{"formula": "In6TeO12", "sg": "R-3", "case": "V_Te", "xc": "r2SCAN with HSE06 band edges", "remark": "further charges may be stable", "no. of unpaired electrons for defect charge +4": 2, "no. of unpaired electrons for defect charge +3": 1, "no. of unpaired electrons for defect charge -1": 1, "no. of unpaired electrons for defect charge -2": 0.00}
{"formula": "αII-oxovanadium(V) phosphate", "case": "Co_V", "xc": "r2SCAN+rVV10 with HSE06 band edges", "no. of unpaired electrons for defect charge 0": 2, "no. of unpaired electrons for defect charge -1": 5, "no. of unpaired electrons for defect charge -2": 4}
{"formula": "Cd3BeS4", "sg": "I-42m", "case": "Li_Cd, site 2a at 0 0 0", "xc": "r2SCAN with HSE06 band edges", "no. of unpaired electrons for defect charge +1": 0.00, "no. of unpaired electrons for defect charge 0": 1, "no. of unpaired electrons for defect charge -1": 0.00}
{"formula": "tribarium silicate (Ba3SiO5)", "sg": "I4/mcm", "case": "V_Ba, site 8h at 0.18 0.68 0", "xc": "r2SCAN with HSE06 band edges", "remark": "further charges may be stable", "no. of unpaired electrons for defect charge -1": 1, "no. of unpaired electrons for defect charge -2": 0.00}